DFT results

With MACE-MPA-0 (machine-learned potential), we obtain for ZnCuNb [Cmcm] a unit cell volume (Z = 4) of 179.9 Å³. With DFT-LDA, we obtain for AlCl3 (aluminum chloride) [R-3c] a unit cell volume (hexagonal axes) of 460.9 Å³ and a number of formula units Z of 6. With r2SCAN meta-GGA, we obtain for HfMgLi$_2$O$_4$ [I-4m2] a unit cell volume (Z = 2) of 156.6 Å³. Calculations on TlRb$_2$NO$_4$ [Imm2] with DFT-LDA yield a unit cell volume (16 atoms) of 262.6 Å³. Calculations on CrCsP$_2$Se$_3$S$_4$ [C2] with r2SCAN+rVV10 yield a unit cell volume (Z = 2) of 586.7 Å³. With r2SCAN meta-GGA, we obtain for Ti4MoIr3 [Fmmm] a unit cell volume (32 atoms) of 479.3 Å³. Calculations on NiAs-type PtSb [P6$_3$/mmc] with r2SCAN meta-GGA yield a unit cell volume of 83.60 Å³, a number of atoms in the cell of 4 and a volume per atom of 20.90 Å³. With r2SCAN meta-GGA, we obtain for Ba3CaO4 [Amm2] a unit cell volume (16 atoms) of 321.1 Å³.